HSE06+SOC gives La$_6$Ge$_3$S$_{14}$ (#143) a undoped Seebeck coefficient (900 K) of -630 μV/K.

r2SCAN predicts that rock-salt MgSe (Fm-3m) has a mean on site force constant (Mg) of 62 N/m and a mean on site force constant (Se) of 91 N/m.

r2SCAN predicts that Ag$_2$GeMoN$_4$ (#82) (constrained to the Na$_2$GeMoN$_4$ lattice) has a lowest optical phonon at the zone centre (negative if imaginary) of 51.52 cm⁻¹.

r2SCAN gives SrV2O6 (C2/c) a shear modulus of 10.9 GPa, a Young's modulus of 29.1 GPa, a Poisson ratio of 0.33, a density of 2.98 g/cm³, a hydrostatic bulk modulus of 28.0 GPa and a universal anisotropy index of 11.

r2SCAN predicts that NaCrSnS$_4$ (#6) has a band centre from the valence band top (filled shells, S 3p) of -2.22 eV.

r2SCAN gives 1T-CoTe$_2$ an electron phonon coupling lambda of 0.50, a three lowest branches share of lambda of 59 %, a superconducting temperature of 0.73 K, a superconducting temperature anisotropic of 0.83 K, a superconducting temperature by McMillan's formula of 0.90 K and a superconducting temperature by Allen and Dynes formula of 0.91 K.

r2SCAN predicts that Ag$_2$GaAlO$_4$ (#164) (at 300 kelvin) has a lattice thermal conductivity (a) of 28 W/(m K), a lattice thermal conductivity (b) of 28 W/(m K) and a lattice thermal conductivity (c) of 26 W/(m K).

MACE-MPA-0 (machine-learned potential) gives HfCoZn (Cmcm) a lowest optical phonon at the zone centre (negative if imaginary) of 114.2 cm⁻¹.

PBEsol gives hcp Co a plasma energy (carriers by spin, majority) of 4.9 eV, a states at Fermi level (carriers by spin, majority) of 0.16 per eV per atom, an electron phonon coupling lambda (carriers by spin, majority) of 0.067, a transport electron phonon coupling (carriers by spin, majority) of 0.065, a plasma energy (carriers by spin, minority) of 4.1 eV and a states at Fermi level (carriers by spin, minority) of 0.67 per eV per atom.

r2SCAN predicts that a Hf$_2$GaC(10$\bar{1}$4) slab (#166) (Hf-terminated, with GaC beneath) has a tensile surface stress averaged over directions of 2.1 N/m.

r2SCAN with HSE06 band edges predicts that interstitial Bi in Bi3Al5O12 (Ia-3d) (in the growth that favours it most) has a formation energy with Fermi level at valence band top (charge -2) of 15.27 eV and a formation energy with Fermi level at valence band top (charge -3) of 18.20 eV.

r2SCAN+rVV10 predicts that Pm-3m YZn(100) on I4/mmm Sr4As2O(001) has a shortest distance across of 2.43 Å and an interface dipole of 1.22 eV.

r2SCAN gives Pd$_{15}$Zn$_4$Sb (#123) an absorption of a small sphere in water (400 to 700 nm) of 16 μm²/μm³ and an absorption of a small sphere in water (700 to 1350 nm) of 4.7 μm²/μm³.

r2SCAN+rVV10 gives Rb$_2$CaEuP$_2$ (#115) a field gradient Vzz (Rb) of -2.33 ×10²¹ V/m², a field gradient's asymmetry (Rb) of 0.17, a quadrupole coupling size (Rb) of 7.51 MHz, a highest NQR line (Rb) of 3.77 MHz, a field gradient Vzz (Ca) of 2.28 ×10²¹ V/m² and a field gradient's asymmetry (Ca) of 0.00.

HSE06 predicts that AgInSe2 (Pmn21) has a calculated band gap of 0.00 eV. Experimentally, AgInSe2 (chalcopyrite, I-42d) has a band gap of 1.24 eV.

r2SCAN predicts that Y$_2$Ag$_2$Au (#139) has an interband ε2 (3 eV) of 9.5 and an interband ε2 (5 eV) of 6.6.